DFT results

With r2SCAN+rVV10, we obtain for the interface between Ni(111) and NaTaO3(001) (orthorhombic perovskite type) an interlayer distance at the interface of 1.56 Å.